AlTa2CS2 (space group P6_3/mmc, no. 194) / r2SCAN+rVV10 / cell volume 168.5 Å³ / number of formula units Z 2 / volume per atom 14.04 Å³
Ti5WC3 (space group P3m1) / hybrid DFT (HSE06) / cell volume V 115.1 Å³ / number of formula units Z 1